According to r²SCAN, Pt9Ti2Hf [P4/mmm] has a Vzz at the Ti nucleus of 0.00 ×10²¹ V/m². According to r²SCAN, Sn3GaMg2 [P4/mmm] has a Vzz at the Mg nucleus of -0.14 ×10²¹ V/m², an EFG asymmetry parameter η at the Mg site of 0.00, a magnitude of the Mg quadrupole coupling constant of 0.673 MHz, a Mg NQR frequency ν_NQR (highest line) of 0.202 MHz, a Vzz at the Ga nucleus of -1.79 ×10²¹ V/m² and an EFG asymmetry parameter η at the Ga site of 0.00. At the r2SCAN+rVV10 level, C32H20Cu2Mo4N4O17 [P-1] shows a Vzz at the Cu nucleus of -11.9 ×10²¹ V/m², an EFG asymmetry parameter η at the Cu site of 0.07, a magnitude of the Cu quadrupole coupling constant of 63.3 MHz and a Cu NQR frequency ν_NQR (highest line) of 31.7 MHz. According to r²SCAN, Fe2SbTe3 [Pm] has a Vzz at the Sb nucleus of 28.2 ×10²¹ V/m², an EFG asymmetry parameter η at the Sb site of 0.59, a magnitude of the Sb quadrupole coupling constant of 370 MHz and a Sb NQR frequency ν_NQR (highest line) of 105 MHz. According to r2SCAN+U+rVV10, Cu2Rb2Cl5 [Ima2] has a Vzz at the Rb nucleus of -2.37 ×10²¹ V/m², an EFG asymmetry parameter η at the Rb site of 0.09, a magnitude of the Rb quadrupole coupling constant of 7.67 MHz and a Rb NQR frequency ν_NQR (highest line) of 3.84 MHz. According to r²SCAN, U3ThTl2O12 [R-3m] has a Vzz at the U nucleus of -25.4 ×10²¹ V/m² and an EFG asymmetry parameter η at the U site of 0.13. At the r²SCAN level, CuFe8Zr3 [R3m] shows a Vzz at the Cu nucleus of -0.32 ×10²¹ V/m², an EFG asymmetry parameter η at the Cu site of 0.00, a magnitude of the Cu quadrupole coupling constant of 1.68 MHz and a Cu NQR frequency ν_NQR (highest line) of 0.840 MHz. At the r²SCAN level, Mo5VTa6 [Immm] shows a Vzz at the V nucleus of 0.30 ×10²¹ V/m², an EFG asymmetry parameter η at the V site of 0.01, a magnitude of the V quadrupole coupling constant of 0.380 MHz and a V NQR frequency ν_NQR (highest line) of 0.081 MHz. At the r2SCAN+rVV10 level, Bi2In6Pd [P-62m] shows a Vzz at the Pd nucleus of 2.09 ×10²¹ V/m², an EFG asymmetry parameter η at the Pd site of 0.00, a magnitude of the Pd quadrupole coupling constant of 33.3 MHz, a Pd NQR frequency ν_NQR (highest line) of 9.99 MHz, a Vzz at the Bi nucleus of -16.0 ×10²¹ V/m² and an EFG asymmetry parameter η at the Bi site of 0.00. At the r²SCAN level, Au3Ba [R-3m] shows a Vzz at the Ba nucleus of -7.69 ×10²¹ V/m², an EFG asymmetry parameter η at the Ba site of 0.00, a magnitude of the Ba quadrupole coupling constant of 43.9 MHz and a Ba NQR frequency ν_NQR (highest line) of 21.9 MHz. According to r2SCAN+U, MnLaO3 [C2/c] has a Vzz at the La nucleus of -10.4 ×10²¹ V/m², an EFG asymmetry parameter η at the La site of 0.69, a magnitude of the La quadrupole coupling constant of 51.6 MHz, a La NQR frequency ν_NQR (highest line) of 10.5 MHz, a Vzz at the Mn nucleus of 0.81 ×10²¹ V/m² and an EFG asymmetry parameter η at the Mn site of 0.98. At the r²SCAN level, Ti3CO2 [Fddd] shows a Vzz at the C nucleus of 0.19 ×10²¹ V/m² and an EFG asymmetry parameter η at the C site of 0.27. At the r2SCAN+rVV10 level, ScLaSb2 [R-3m] shows a Vzz at the La nucleus of 1.38 ×10²¹ V/m², an EFG asymmetry parameter η at the La site of 0.00, a magnitude of the La quadrupole coupling constant of 6.88 MHz, a La NQR frequency ν_NQR (highest line) of 1.47 MHz, a Vzz at the Sc nucleus of -0.08 ×10²¹ V/m² and an EFG asymmetry parameter η at the Sc site of 0.00. At the r²SCAN level, Cu2Pd2Nb [C2/m] shows a Vzz at the Nb nucleus of 5.44 ×10²¹ V/m², an EFG asymmetry parameter η at the Nb site of 0.58, a magnitude of the Nb quadrupole coupling constant of 42.1 MHz, a Nb NQR frequency ν_NQR (highest line) of 6.82 MHz, a Vzz at the Pd nucleus of -5.57 ×10²¹ V/m² and an EFG asymmetry parameter η at the Pd site of 0.18. According to r²SCAN, IrRu3Y2 [R-3m] has a Vzz at the Y nucleus of -0.24 ×10²¹ V/m², an EFG asymmetry parameter η at the Y site of 0.00, a Vzz at the Ru nucleus of -4.98 ×10²¹ V/m², a magnitude of the Ru quadrupole coupling constant of 55.4 MHz and a Ru NQR frequency ν_NQR (highest line) of 16.6 MHz. According to r²SCAN, AlCrTa6 [Pm-3] has a Vzz at the Ta nucleus of 25.5 ×10²¹ V/m², an EFG asymmetry parameter η at the Ta site of 0.69, a magnitude of the Ta quadrupole coupling constant of 1952 MHz, a Ta NQR frequency ν_NQR (highest line) of 397 MHz, a Vzz at the Cr nucleus of 0.00 ×10²¹ V/m² and a Vzz at the Al nucleus of 0.00 ×10²¹ V/m². According to r²SCAN, Hf2ZrIr [Cmcm] has a Vzz at the Zr nucleus of 9.08 ×10²¹ V/m² and an EFG asymmetry parameter η at the Zr site of 0.75. According to r²SCAN, Rh2CrSi [I4/mmm] has a Vzz at the Si nucleus of -0.22 ×10²¹ V/m² and an EFG asymmetry parameter η at the Si site of 0.00. According to r²SCAN, PtPd2Mg3Sc3 [P-62m] has a Vzz at the Sc nucleus of 0.58 ×10²¹ V/m², an EFG asymmetry parameter η at the Sc site of 0.93, a magnitude of the Sc quadrupole coupling constant of 3.10 MHz, a Sc NQR frequency ν_NQR (highest line) of 0.603 MHz, a Vzz at the Mg nucleus of 0.73 ×10²¹ V/m² and an EFG asymmetry parameter η at the Mg site of 0.22. At the r2SCAN+rVV10 level, CsPb2AlCl8 [P-1] shows a Vzz at the Al nucleus of 0.68 ×10²¹ V/m², an EFG asymmetry parameter η at the Al site of 0.12, a magnitude of the Al quadrupole coupling constant of 2.41 MHz and an Al NQR frequency ν_NQR (highest line) of 0.722 MHz. According to r2SCAN+rVV10, SnSb [Cmcm] has a Vzz at the Sn nucleus of 6.04 ×10²¹ V/m², an EFG asymmetry parameter η at the Sn site of 0.62, a Vzz at the Sb nucleus of 14.3 ×10²¹ V/m², an EFG asymmetry parameter η at the Sb site of 0.82, a magnitude of the Sb quadrupole coupling constant of 187 MHz and a Sb NQR frequency ν_NQR (highest line) of 51.0 MHz. At the r²SCAN level, Sn3Sc2La3 [P63/mcm] shows a Vzz at the La nucleus of -9.57 ×10²¹ V/m², an EFG asymmetry parameter η at the La site of 0.47, a magnitude of the La quadrupole coupling constant of 47.7 MHz, a La NQR frequency ν_NQR (highest line) of 9.98 MHz, a Vzz at the Sc nucleus of -0.36 ×10²¹ V/m² and an EFG asymmetry parameter η at the Sc site of 0.00. According to r2SCAN+rVV10, ScAc3Na4S8 [R-3m] has a Vzz at the Sc nucleus of 0.178 ×10²¹ V/m², an EFG asymmetry parameter η at the Sc site of 0.00, a magnitude of the Sc quadrupole coupling constant of 0.946 MHz, a Sc NQR frequency ν_NQR (highest line) of 0.203 MHz, a Vzz at the Ac nucleus of 17.7 ×10²¹ V/m² and an EFG asymmetry parameter η at the Ac site of 0.44. At the r²SCAN level, ZnPt5Ni4 [P4/mmm] shows a Vzz at the Zn nucleus of -3.15 ×10²¹ V/m², an EFG asymmetry parameter η at the Zn site of 0.00, a magnitude of the Zn quadrupole coupling constant of 9.30 MHz and a Zn NQR frequency ν_NQR (highest line) of 2.79 MHz. According to r²SCAN, L-Ta3LiO8 has a Vzz at the Li nucleus of -0.033 ×10²¹ V/m², an EFG asymmetry parameter η at the Li site of 0.89, a magnitude of the Li quadrupole coupling constant of 0.032 MHz and a Li NQR frequency ν_NQR (highest line) of 0.018 MHz. At the r²SCAN level, Sn2ZnPtBa [P4/nmm] shows a Vzz at the Ba nucleus of 6.59 ×10²¹ V/m², an EFG asymmetry parameter η at the Ba site of 0.00, a magnitude of the Ba quadrupole coupling constant of 37.6 MHz, a Ba NQR frequency ν_NQR (highest line) of 18.8 MHz, a Vzz at the Zn nucleus of -3.26 ×10²¹ V/m² and an EFG asymmetry parameter η at the Zn site of 0.00. At the r2SCAN+U level, VPbNaF6 [P-31c] shows a Vzz at the Na nucleus of 0.60 ×10²¹ V/m², an EFG asymmetry parameter η at the Na site of 0.00, a magnitude of the Na quadrupole coupling constant of 1.52 MHz, a Na NQR frequency ν_NQR (highest line) of 0.760 MHz, a Vzz at the Pb nucleus of -1.88 ×10²¹ V/m² and an EFG asymmetry parameter η at the Pb site of 0.00. According to r²SCAN, Y3Rh8In [R3m] has a Vzz at the In nucleus of -0.22 ×10²¹ V/m², an EFG asymmetry parameter η at the In site of 0.00, a magnitude of the In quadrupole coupling constant of 4.04 MHz and an In NQR frequency ν_NQR (highest line) of 0.673 MHz. At the r²SCAN level, In5CrZr [P4/mmm] shows a Vzz at the Zr nucleus of -1.39 ×10²¹ V/m², an EFG asymmetry parameter η at the Zr site of 0.00, a magnitude of the Zr quadrupole coupling constant of 5.94 MHz, a Zr NQR frequency ν_NQR (highest line) of 1.78 MHz, a Vzz at the Cr nucleus of 0.31 ×10²¹ V/m² and an EFG asymmetry parameter η at the Cr site of 0.00. At the r²SCAN level, RaSrHfSnO6 [F-43m] shows a Vzz at the Ra nucleus of 0.00 ×10²¹ V/m², a Vzz at the Sr nucleus of 0.00 ×10²¹ V/m², a Vzz at the Hf nucleus of 0.00 ×10²¹ V/m², a Vzz at the Sn nucleus of 0.00 ×10²¹ V/m², a Vzz at the O nucleus of 5.08 ×10²¹ V/m² and an EFG asymmetry parameter η at the O site of 0.48. At the r²SCAN level, NbIrSr2O6 [C2/m] shows a Vzz at the Sr nucleus of -2.44 ×10²¹ V/m², an EFG asymmetry parameter η at the Sr site of 0.57, a magnitude of the Sr quadrupole coupling constant of 18.0 MHz, a Sr NQR frequency ν_NQR (highest line) of 2.91 MHz, a Vzz at the Nb nucleus of 0.68 ×10²¹ V/m² and an EFG asymmetry parameter η at the Nb site of 0.17. According to r2SCAN+rVV10, C14H4N4O2S2 [P21/c] has a Vzz at the O nucleus of -19.1 ×10²¹ V/m², an EFG asymmetry parameter η at the O site of 0.31, a magnitude of the O quadrupole coupling constant of 11.8 MHz, an O NQR frequency ν_NQR (highest line) of 3.49 MHz, a Vzz at the S nucleus of 19.1 ×10²¹ V/m² and an EFG asymmetry parameter η at the S site of 0.17.